First-principles data

DFT (PBE) gives GaRhBa [P4/nmm, no. 129] a unit cell volume of 166.2 Å³ and a number of formula units Z of 2.